DFT results

Zr2PdPtGa2 (P-6m2, No. 187) by r2SCAN => Zr-site μ_spin magnitude (incl. SOC) 0.20 Bohr magnetons
K3Ce2PaTe6 (C2/m, No. 12) by r²SCAN+rVV10 => Ce-site μ_spin magnitude (incl. SOC) 1.15 Bohr magnetons, Pa-site μ_spin magnitude (incl. SOC) 1.30 Bohr magnetons, total ms (with SOC) 3.88 μB per formula unit